When PtIrMnMg in F4̄3m, no. 216 is calculated with PBEsol (remark: not the ground state), the unit cell volume (16 atoms) is 227.6 Å³.
We ran r2SCAN on Ta₄InBi₃O₁₆ in P1, no. 1 and found that its conventional cell volume (24 atoms) is 315.6 Å³.
We ran PBE+D3(BJ) on TaZrSe4 in P2/m and found that its volume of the conventional unit cell (Z = 1) is 134.1 Å³ and its volume per atom is 22.35 Å³.
When Na3H2F in I4/mmm is calculated with MS0, the conventional cell volume (Z = 2) is 154.2 Å³ and the volume per atom is 12.85 Å³.